First-principles data

* La4NiBi2 (space group I4/mmm): r²SCAN+rVV10 unscreened Drude ħω_p 2.20 eV, lowest bare plasma energy over all polarisations 2.01 eV, lowest-energy plasmon 10.87 eV, fraction of incident sunlight absorbed by an opaque specimen 55 %, visible transmittance T_vis at a film thickness of 10 nm 31 %, width of the hyperbolic frequency range 0.00 eV
* Cu2InLa3 (space group P4/mmm, no. 123): DFT-r2SCAN net magnetic moment μ 0.08 Bohr magnetons per atom